Computed values

Calculations on RhNiYGe2 (P4/nmm) with r2SCAN meta-GGA yield an average partial charge on yttrium by Bader partitioning of 1.77 e, an average partial charge on nickel by Bader partitioning of -0.64 e, an average partial charge on rhodium by Bader partitioning of -0.70 e and an average partial charge on germanium by Bader partitioning of -0.21 e.
With r2SCAN meta-GGA, we obtain for Rh3Se8 (R-3) an average partial charge on rhodium by Bader partitioning of 0.28 e and an average partial charge on selenium by Bader partitioning of -0.10 e.
Calculations on Al2In2Sr3 (C2/m) with r2SCAN meta-GGA yield an average partial charge on strontium by Bader partitioning of 1.33 e, an average partial charge on indium by Bader partitioning of -1.36 e and an average partial charge on aluminum by Bader partitioning of -0.64 e.
Calculations on SrLaSn2 (P4/mmm) with r2SCAN meta-GGA yield an average partial charge on strontium by Bader partitioning of 1.29 e, an average partial charge on lanthanum by Bader partitioning of 1.25 e and an average partial charge on tin by Bader partitioning of -1.27 e.